First-principles data

Crystal & Space group & Theory & Colour CIELAB (L*) & Colour CIELAB (a*) & Colour CIELAB (b*) & Colour CIELAB (C*) \\
\hline
Sc$_3$Au & No. 62 & r²SCAN & 75 & 3 & 4 & 5 \\
TiIr6Al5 & Immm & r²SCAN & 72 & 4 & -1 & 4 \\